First-principles data

DFT-r2SCAN run on AuCu2Ga (I-4m2, tetragonal) finished: unscreened Drude plasma energy = 8.07 eV, ħω of the lowest plasmon = 13.16 eV, plasmonic quality factor −ε1/ε2 at 633 nm = 1.4, percentage of solar radiation absorbed by an opaque slab = 24 %, visible transmittance T_vis at a film thickness of 10 nm = 36 %, spectral width of the indefinite-permittivity range = 0.00 eV
PET-OMAD-S (machine-learned potential) run on ZrTi2Pd (P4/mmm) finished: bulk elastic modulus = 113 GPa